Simulation summary

When Sn2SiGe7 [Cm] is calculated with MACE-MPA-0 (machine-learned potential), the unit cell volume is 501.4 Å³ and the number of atoms in the cell is 20.